{"formula": "Ni6Ru2Al7Si2", "sg": "P-31m, trigonal", "case": "He(i)", "xc": "DFT-r2SCAN", "binding energy of one added He atom [eV]": -2.03, "volume that one added He atom takes up [Å³]": 4.6, "change of the cell's net moment with one He atom added [μB]": 0.00}